Calculated properties

| Crystal | Symmetry | Functional | Result |
|---|---|---|---|
| orthorhombic palladium platinum silicide PdPtSi₂ | Pmn2₁, No. 31 | DFT (r2SCAN) | unit cell volume 119.4 Å³; number of formula units Z 2; volume per atom 14.92 Å³ |
| tetragonal Cr-In compound Cr₄In | I4/m, No. 87 | DFT (PBEsol) | cell volume V (Z = 2) 128.1 Å³ |
| triclinic Ag₃AuC₄N₄S₄ | P1, No. 1 | DFT (PBEsol) | volume of the unit cell 284.5 Å³; number of formula units Z 1 |
| SnPb5S2Se4 | C2/m | DFT (r2SCAN) | unit-cell volume (24 atoms) 675.6 Å³ |
| trigonal Ta₂V₂CN₃ | P3m1, No. 156 | DFT (r2SCAN) | unit cell volume 96.33 Å³; number of formula units Z 1; volume per atom 12.04 Å³ |
| tetragonal scandium gallium aluminum nitride Sc₂GaAlN₄ | P4/mmm, No. 123 | WC | conventional cell volume 82.34 Å³; number of formula units Z 1 |
| Pb2ZrTiO6 | I4mm | hybrid DFT (HSE06) | cell volume V 272.0 Å³; number of atoms in the cell 20 |
| cubic gold bismuth arsenide AuBiAs | P2₁3, No. 198 | DFT (PBEsol) | volume of the unit cell 281.5 Å³; number of atoms in the cell 12; volume per atom 23.46 Å³ |